Simulation summary

We ran r2SCAN on Cs2AgH3 in C2/c and found that its hole effective mass mh* at 5° to the [101] axis is 1.4 m_e, its effective mass of holes in the b direction is 3.2 m_e and its hole effective mass mh* at 13° to the [10−1] axis is 4.5 m_e. We ran r2SCAN on TmAlCO in P63mc and found that its basal-plane hole effective mass is 0.68 m_e and its hole effective mass along c is 3.5 m_e.